crystal & symmetry & theory & result \\
\hline
NiCo$_{2}$Fe$_{3}$ & P$\bar{3}$m1, no. 164 & EAM (force field) & conventional cell volume (Z = 1) 68.54 Å³; volume per atom 11.42 Å³ \\
Ga$_{3}$AlZn$_{4}$La$_{2}$ & C222, no. 21 & r²SCAN & volume of the unit cell 390.8 Å³; number of formula units Z 2 \\
GePN3 & P21 & HSE & unit cell volume 119.7 Å³; number of atoms in the cell 10; volume per atom 11.97 Å³ \\
ZnPdLi$_{5}$ & R3m, no. 160 & r²SCAN & volume of the unit cell (hexagonal axes) 320.2 Å³; number of formula units Z 3; volume per atom 15.25 Å³ \\
ordered Ba$_{0.5}$Ca$_{0.5}$AgAs & C2/m, no. 12 & GGA-PBEsol & conventional cell volume (12 atoms) 286.9 Å³ \\
Al$_{8}$P$_{2}$As$_{3}$Sb$_{3}$ & P3m1, no. 156 & MACE-MPA-0 (machine-learned potential) & volume of the conventional unit cell 397.7 Å³; number of formula units Z 1; volume per atom 24.85 Å³ \\
SnSeO & P3m1 & rev-vdW-DF2 & cell volume V 219.2 Å³; number of atoms in the cell 12; volume per atom 18.27 Å³ \\
CdZnPt$_{2}$Sr & I$\bar{4}$m2, no. 119 & r²SCAN & volume of the unit cell 212.4 Å³; number of formula units Z 2; volume per atom 21.24 Å³ \\
C4H12Br4FeN & F-43m & SevenNet-l3i5+D3(BJ) (machine-learned potential) & cell volume V 1264 Å³; number of formula units Z 4 \\
MnCd$_{2}$Te$_{3}$ & I$\bar{4}$m2, no. 119 & r2SCAN+rVV10 & unit cell volume 399.6 Å³; number of formula units Z 2; volume per atom 33.30 Å³ \\
InScS$_{2}$ & P6$_{3}$/mmc, no. 194 & rev-vdW-DF2 & volume of the conventional unit cell 177.8 Å³; number of atoms in the cell 8 \\
B$_{2}$O$_{3}$-II & - & HSE & volume of the unit cell (Z = 4) 148.6 Å³; volume per atom 7.430 Å³ \\
SnScCu & P6$_{3}$mc, no. 186 & r²SCAN & conventional cell volume (6 atoms) 114.4 Å³; volume per atom 19.07 Å³ \\
CdAgSb$_{3}$ & I4mm, no. 107 & rVV10 & cell volume V 272.3 Å³; number of atoms in the cell 10 \\
Ag3Li3Ga2 & P-6m2 & GGA-PBEsol & unit-cell volume (Z = 1) 124.5 Å³; volume per atom 15.56 Å³ \\
InAuBaS$_{3}$ & Cmcm, no. 63 & r2SCAN+rVV10 & unit cell volume (Z = 4) 600.0 Å³ \\
AgRh$_{2}$Zr$_{3}$ & P4/mmm, no. 123 & r²SCAN & volume of the unit cell (6 atoms) 110.9 Å³; volume per atom 18.49 Å³ \\
orpiment (As$_{2}$S$_{3}$) & - & r2SCAN+rVV10 & volume of the unit cell (20 atoms) 472.2 Å³; volume per atom 23.61 Å³ \\
Ni$_{2}$NaO$_{4}$ & Pmmn, no. 59 & r2SCAN+U & cell volume (28 atoms) 307.7 Å³ \\
NbTi$_{2}$N$_{3}$ & I4/mmm, no. 139 & GGA-PBEsol & unit cell volume 116.9 Å³; number of atoms in the cell 12; volume per atom 9.739 Å³ \\
ScHfN & R3m & LDA & volume of the conventional unit cell (hexagonal axes, Z = 9) 389.1 Å³ \\
Mn$_{8}$LiGe$_{3}$ & I$\bar{4}$m2, no. 119 & r²SCAN & cell volume 332.2 Å³; number of atoms in the cell 24 \\
Ga$_{4}$Pt$_{2}$Mg$_{3}$ & C2/m, no. 12 & SevenNet-0 (machine-learned potential) & cell volume V 311.0 Å³; number of atoms in the cell 18; volume per atom 17.28 Å³ \\
Ag$_{2}$Mg$_{3}$Ba & P6/mmm, no. 191 & r²SCAN & unit cell volume 152.8 Å³; number of formula units Z 1 \\